First-principles data

| Crystal | Symmetry | Theory | Result |
|---|---|---|---|
| MoSi2N4 | P63/mmc | r2SCAN+rVV10 | unit cell volume (Z = 2) 142.4 Å³ |
| MgS4Sc2 | #160 | SevenNet-l3i5 (machine-learned potential) | unit-cell volume (hexagonal axes, Z = 3) 479.8 Å³ |